First-principles data

At the MACE-MPA-0 (machine-learned potential) level, Al6PAs5 (space group C2, No. 5) shows a volume of 22.9 Å³ per atom.